{"compound": "hexagonal close-packed molybdenum", "method": "EAM (force field)", "remark": "doubtful: it relaxed to a cell whose proportions differ from the given one's by over 8%", "total energy with respect to the body-centered cubic phase [meV per atom]": 153.9}